DFT results

optB88-vdW run on Ru3Al2B2 in Cmmm finished: volume of the conventional unit cell = 160.1 Å³, number of formula units Z = 2
MACE-MPA-0 (machine-learned potential) run on CsCl-type cesium iodide finished: conventional cell volume = 102.3 Å³, number of atoms in the cell = 2
MACE-MPA-0 (machine-learned potential) run on Fe5Co2 in C2/m finished: volume of the conventional unit cell (14 atoms) = 164.6 Å³
SevenNet-l3i5+D3(BJ) (machine-learned potential) run on SrCaCuSb in I-4m2 finished: volume of the unit cell = 214.5 Å³, number of atoms in the cell = 8
optB86b-vdW run on SrPtGe3 in Fmm2 finished: unit cell volume (Z = 4) = 419.8 Å³
r²SCAN run on Ba2GaAsP in Pmmn finished: unit-cell volume = 310.6 Å³, number of formula units Z = 2
PET-MAD-S 1.6 (machine-learned potential) run on ZrNbMo2Ge2 in Pmn21 finished: unit cell volume (12 atoms) = 202.1 Å³
r²SCAN+rVV10 run on FeSbO3 in R-3 finished: unit cell volume (hexagonal axes, 30 atoms) = 447.3 Å³